Simulation summary

[r²SCAN+rVV10] MnNi2S6 (space group C2/m, No. 12): net spin moment = 0.00 μB/atom